{"compound": "tetragonal PbTiO3", "space_group": "P4mm", "method": "PET-MAD-S 1.6+D3(BJ) (machine-learned potential)", "remark": "doubtful: it relaxed to a cell whose proportions differ from the given one's by over 8%", "conventional cell volume (5 atoms) [Å³]": 62.90, "volume per atom [Å³]": 12.58}
{"compound": "Heusler TiFe₂Sn", "method": "r2SCAN", "conventional cell volume [Å³]": 214.9, "number of formula units Z": 4, "volume per atom [Å³]": 13.43}